Computed values

With r²SCAN+rVV10, we obtain for BiS (No. 8) a 11 component of the elastic stiffness tensor in Voigt notation of 28.4 GPa, a 12 component of the elastic stiffness tensor in Voigt notation of 21.7 GPa, a 13 component of the elastic stiffness tensor in Voigt notation of 18.0 GPa, a 22 component of the elastic stiffness tensor in Voigt notation of 118 GPa, a 23 component of the elastic stiffness tensor in Voigt notation of 39.6 GPa and a 33 component of the elastic stiffness tensor in Voigt notation of 53.5 GPa.
Calculations on CsHfCl5 (No. 71) with r²SCAN+rVV10 yield a conduction-band density-of-states effective mass of 2.9 m_0, an effective conduction band density of states (300 K) of 1.2e+20 cm⁻³, an E_CB2 − E_CB1 of 0.01 eV, a mh of 3.6 m_0, a hole DOS mass mdh of 6.1 m_0 and a NV (300 K) of 3.7e+20 cm⁻³.